DFT results

- Mg14FeSn [Amm2]: r²SCAN NN Mg–Fe separation 2.98 Å, NN Mg–Sn separation 3.04 Å, shortest Mg–Mg bond length 3.06 Å